First-principles data

Crystal  Space group  Method  Compression modulus [GPa]
TaAsTe  Immm, orthorhombic  PET-MAD-S 1.6 (machine-learned potential)  96